Computed values

Compound & Symmetry & System & Theory & Median phonon mean free path for heat conduction [nm] & Median velocity of the phonons responsible for heat conduction [km s⁻¹] & Median phonon lifetime (heat-carrying modes) [ps] \\
\hline
trigonal HgSbP & P3m1, trigonal & T/K = 300 & r²SCAN+rVV10 & 3.7 & 1.4 & 3.7 \\
Pd2GeO6 & C2/m & at 600 K & r²SCAN+rVV10 & 39 & 4.5 & 8.1 \\
trigonal Nb₂C & P3̄m1, trigonal & T/K = 600 & r²SCAN & 80 & 2.8 & 19 \\
orthorhombic PtGe₂ & Pnnm, orthorhombic & T/K = 300 & r²SCAN & 70 & 2.4 & 27 \\
MoTe2O7 & P21/c & at 600 K & r²SCAN & 8.0 & 1.9 & 3.6 \\
orthorhombic Ru₅Si₃ & Pbam, orthorhombic & T/K = 600 & r²SCAN & 13 & 3.3 & 3.5 \\
rhombohedral MgCo₂SbO₆ & R3, rhombohedral & T/K = 600 & r²SCAN+U & 34 & 3.8 & 7.4 \\
monoclinic Sr₂CoWO₆ & - & T/K = 300 & r²SCAN+U & 22 & 2.7 & 8.0 \\
cotunnite-type SrH₂ & Pnma, orthorhombic & T/K = 300 & r²SCAN & 25 & 2.1 & 12 \\
monoclinic Ba₂YS₃ & C2/m, monoclinic & T/K = 600 & r²SCAN+rVV10 & 32 & 2.3 & 12 \\
YSeF & P21/m & at 300 K & r²SCAN & 28 & 2.0 & 12 \\
alumotantite (AlTaO₄) & - & T/K = 300 & r²SCAN & 48 & 3.3 & 13 \\